formula  symmetry  method  result
orthorhombic NaFeSe<sub>2</sub>O<sub>6</sub>  Pnma  r²SCAN+U  mean Bader basin volume (Na) 9.4 Å³; mean Bader basin volume (Fe) 7.6 Å³; mean Bader basin volume (Se) 14.9 Å³; mean Bader basin volume (O) 14.5 Å³
La3Ag2Al9  Immm  r²SCAN  mean Bader basin volume (La) 23.1 Å³; mean Bader basin volume (Ag) 25.3 Å³; mean Bader basin volume (Al) 19.5 Å³
monoclinic Rh<sub>5</sub>CsSe<sub>8</sub>  C2/m  r²SCAN  mean Bader basin volume (Cs) 35.0 Å³; mean Bader basin volume (Rh) 15.6 Å³; mean Bader basin volume (Se) 24.2 Å³
hexagonal Hf<sub>4</sub>AlN<sub>2</sub>S  P-6m2  r²SCAN  mean Bader basin volume (Al) 22.6 Å³; mean Bader basin volume (Hf) 13.5 Å³; mean Bader basin volume (N) 12.0 Å³; mean Bader basin volume (S) 19.3 Å³
rock salt tin monophosphide  Fm-3m  r²SCAN  mean Bader basin volume (Sn) 19.6 Å³; mean Bader basin volume (P) 23.2 Å³
triclinic C<sub>14</sub>H<sub>30</sub>N<sub>8</sub>O<sub>4</sub>Pt  P-1  r²SCAN+rVV10  mean Bader basin volume (Pt) 21.1 Å³; mean Bader basin volume (C) 8.0 Å³; mean Bader basin volume (O) 15.5 Å³; mean Bader basin volume (N) 12.8 Å³; mean Bader basin volume (H) 5.1 Å³
tetragonal AlPtSr  P4/nmm  r²SCAN  mean Bader basin volume (Sr) 21.3 Å³; mean Bader basin volume (Pt) 41.2 Å³; mean Bader basin volume (Al) 7.9 Å³
orthorhombic Al<sub>2</sub>Ag<sub>3</sub>Sr<sub>3</sub>  Pnma  r²SCAN  mean Bader basin volume (Sr) 22.1 Å³; mean Bader basin volume (Ag) 36.5 Å³; mean Bader basin volume (Al) 21.7 Å³
tetragonal In<sub>3</sub>AgZr<sub>4</sub>  I4/mmm  r²SCAN  mean Bader basin volume (Zr) 18.0 Å³; mean Bader basin volume (Ag) 23.6 Å³; mean Bader basin volume (In) 25.1 Å³
tetragonal PdCoCaSi<sub>2</sub>  I-4m2  r²SCAN  mean Bader basin volume (Ca) 12.8 Å³; mean Bader basin volume (Co) 14.6 Å³; mean Bader basin volume (Pd) 20.1 Å³; mean Bader basin volume (Si) 16.9 Å³
orthorhombic C<sub>2</sub>H<sub>14</sub>N<sub>6</sub>O<sub>6</sub>P<sub>2</sub>Zn  Fdd2  r²SCAN+rVV10  mean Bader basin volume (Zn) 11.1 Å³; mean Bader basin volume (C) 4.5 Å³; mean Bader basin volume (P) 3.7 Å³; mean Bader basin volume (O) 17.1 Å³; mean Bader basin volume (N) 17.6 Å³; mean Bader basin volume (H) 3.7 Å³
orthorhombic V<sub>4</sub>Si<sub>2</sub>C  Pbam  r²SCAN  mean Bader basin volume (V) 10.1 Å³; mean Bader basin volume (Si) 17.2 Å³; mean Bader basin volume (C) 10.7 Å³
hexagonal ScCs<sub>6</sub>S<sub>4</sub>  P6<sub>3</sub>mc  r²SCAN+rVV10  mean Bader basin volume (Cs) 42.2 Å³; mean Bader basin volume (Sc) 11.6 Å³; mean Bader basin volume (S) 39.5 Å³
BiCuGe2O6  C2/c  r²SCAN  mean Bader basin volume (Bi) 18.3 Å³; mean Bader basin volume (Cu) 15.1 Å³; mean Bader basin volume (Ge) 8.0 Å³; mean Bader basin volume (O) 14.8 Å³
monoclinic Mn<sub>2</sub>Li<sub>3</sub>Cl<sub>8</sub>  C2/m  r²SCAN+U  mean Bader basin volume (Li) 3.6 Å³; mean Bader basin volume (Mn) 10.4 Å³; mean Bader basin volume (Cl) 29.7 Å³
Ti2MnSi3  P63/mmc  r²SCAN  mean Bader basin volume (Ti) 10.5 Å³; mean Bader basin volume (Mn) 12.6 Å³; mean Bader basin volume (Si) 14.9 Å³